Calculations on NiBeB (nickel beryllium boride) (Cmcm) with r2SCAN yield a D_calc of 5.43 g/cm^3, an atomization energy per atom of 5.05 eV/atom and a density of states at the Fermi energy of 0.21 per eV per atom.
Calculations on Ca₂PbHfO₆ (calcium lead hafnium oxide) (P2₁/c) with r²SCAN+rVV10 yield a D_calc of 7.17 g/cm^3, an energy relative to the most stable decomposition products of 10 meV atom⁻¹ and an atomization energy per atom of 5.99 eV/atom.
With PBE, we obtain for ThPdAg (I4/mmm) a D_calc of 11.10 g/cm^3, an energy relative to the most stable decomposition products of 64 meV atom⁻¹, an atomization energy per atom of 4.65 eV/atom and a density of states at the Fermi energy of 0.84 per eV per atom.
Calculations on Lu6NiTl2 (Immm) with r2SCAN yield a D_calc of 10.95 g/cm^3, an energy relative to the most stable decomposition products of 33 meV atom⁻¹, an atomization energy per atom of 4.17 eV/atom and a density of states at the Fermi energy of 0.76 per eV per atom.
Calculations on CdB₂₁N₂₁ (P6̄) with r²SCAN+D4 yield a D_calc of 2.07 g/cm^3 and an energy relative to the most stable decomposition products of 40 meV atom⁻¹.
Calculations on Tl₃SbS₃ (R3m) with r²SCAN+rVV10 yield a D_calc of 7.13 g/cm^3 and an atomization energy per atom of 3.15 eV/atom.
With r2SCAN, we obtain for CsPoF₅ (P4mm) a D_calc of 4.35 g/cm^3 and an atomization energy per atom of 3.58 eV/atom.
Calculations on AgCuI₂ (silver copper iodide) (P4̄m2) with r²SCAN+rVV10 yield a D_calc of 5.80 g/cm^3, an energy relative to the most stable decomposition products of 26 meV atom⁻¹ and an atomization energy per atom of 2.75 eV/atom.
With r2SCAN, we obtain for BaAl2ThO6 (P4/mmm) a D_calc of 7.70 g/cm^3 and an atomization energy per atom of 6.72 eV/atom.
With r2SCAN, we obtain for EuMnB₄ (europium manganese boride) (Cmmm) a D_calc of 6.85 g/cm^3, an atomization energy per atom of 5.47 eV/atom and a density of states at the Fermi energy of 0.241 per eV per atom.
Calculations on ThSbN (P4/nmm) with r2SCAN yield a D_calc of 9.50 g/cm^3, an energy relative to the most stable decomposition products of 415 meV atom⁻¹, an atomization energy per atom of 5.48 eV/atom and a density of states at the Fermi energy of 0.13 per eV per atom.
Calculations on MgAg₂ intermetallic (Cmcm) with r2SCAN yield a D_calc of 7.52 g/cm^3, an energy relative to the most stable decomposition products of 10 meV atom⁻¹, an atomization energy per atom of 2.63 eV/atom and a density of states at the Fermi energy of 0.30 per eV per atom.
Calculations on TaBeP (Pnma) with r2SCAN yield a D_calc of 9.79 g/cm^3, an energy relative to the most stable decomposition products of 236 meV atom⁻¹, an atomization energy per atom of 5.52 eV/atom and a density of states at the Fermi energy of 0.13 per eV per atom.
With r²SCAN+rVV10, we obtain for rock-salt BaS (Fm-3m) a D_calc of 4.31 g/cm^3, an energy relative to the most stable decomposition products of -327 meV atom⁻¹ and an atomization energy per atom of 5.10 eV/atom. As measured, BaS (Fm-3m) has a density of 4.3 g/cm³ (cubic, 293 K) and a cohesive energy of 918 kJ/mol, or 4.76 eV per atom (heats of formation).
Calculations on MoZn₇ intermetallic (Fm3̄m) with PBEsol yield a D_calc of 8.16 g/cm^3 and a density of states at the Fermi energy of 0.31 per eV per atom.
Calculations on OH3Cl (R3m) with PBE yield a D_calc of 1.24 g/cm^3, an energy relative to the most stable decomposition products of -35 meV atom⁻¹ and an atomization energy per atom of 3.17 eV/atom.
With r2SCAN, we obtain for PbCu₂O₄ (lead copper oxide) (I4₁/a) a D_calc of 8.65 g/cm^3 and an energy relative to the most stable decomposition products of 4 meV atom⁻¹.
With r²SCAN+U, we obtain for Sr₃LaCo₃O₉ (strontium lanthanum cobalt oxide) (P6̄m2) a D_calc of 5.62 g/cm^3.
With r²SCAN+rVV10, we obtain for Ba₂OTe (P4/nmm) a D_calc of 5.48 g/cm^3, an energy relative to the most stable decomposition products of -47 meV atom⁻¹ and an atomization energy per atom of 4.97 eV/atom.
With r²SCAN+rVV10, we obtain for BaTlBi (P3m1) a D_calc of 8.14 g/cm^3, an energy relative to the most stable decomposition products of -21 meV atom⁻¹ and an atomization energy per atom of 3.13 eV/atom.
Calculations on Na₂RhH₇ (sodium rhodium hydride) (Cmcm) with r2SCAN yield a D_calc of 2.64 g/cm^3, an energy relative to the most stable decomposition products of -2 meV atom⁻¹ and an atomization energy per atom of 2.69 eV/atom.
With r²SCAN+rVV10, we obtain for SrLaNiO₄ (strontium lanthanum nickel oxide) (I4mm) a D_calc of 6.48 g/cm^3, an energy relative to the most stable decomposition products of -11 meV atom⁻¹, an atomization energy per atom of 5.93 eV/atom and a density of states at the Fermi energy of 0.12 per eV per atom.
With PBE+D3, we obtain for (SF₃)(AsF₆) (P6₃) a D_calc of 2.61 g/cm^3.
With r2SCAN, we obtain for layered Li₂MnO₃ a D_calc of 3.95 g/cm^3, an energy relative to the most stable decomposition products of -83 meV atom⁻¹ and an atomization energy per atom of 4.74 eV/atom. When Li2MnO3 (C2/m) is measured, the density is 3.9 g/cm³ (monoclinic).